Calculated properties

Calculations on α-Sm2S3 (space group Pnma) (at 600 K) with r²SCAN yield a frequency below which heat is carried in 100 nm grains (50%) of 58 cm-1 and a frequency below which heat is carried in 100 nm grains (90%) of 134 cm-1.